## AgBiOTe (P4/nmm), (101) surface
r2SCAN results
γ_surf: 0.37 J/m²